Within r2SCAN+rVV10, a-Si0.84Zr0.16OxNy (N/(N+O) = 0.79) (remark: a learned potential made the glass; this method failed its lab check; its conductivities tend to be low) is found to have a 600 K thermal conductivity by the Allen-Feldman (AF) method of 1.37 W m⁻¹ K⁻¹.
Within r2SCAN+rVV10, a-TiO2-Nb2O5-HfO2 (16.1 mol% HfO2 and 14.9 mol% Nb2O5, balance TiO2) (remark: a learned potential made the glass; this method failed its lab check; its conductivities tend to be low) is found to have a 100 K thermal conductivity by the Allen-Feldman (AF) method of 0.442 W m⁻¹ K⁻¹, a 150 K thermal conductivity by the Allen-Feldman (AF) method of 0.642 W m⁻¹ K⁻¹, a 200 K thermal conductivity by the Allen-Feldman (AF) method of 0.792 W m⁻¹ K⁻¹, a 250 K thermal conductivity by the Allen-Feldman (AF) method of 0.900 W m⁻¹ K⁻¹, a 400 K thermal conductivity by the Allen-Feldman (AF) method of 1.08 W m⁻¹ K⁻¹ and a 500 K thermal conductivity by the Allen-Feldman (AF) method of 1.14 W m⁻¹ K⁻¹.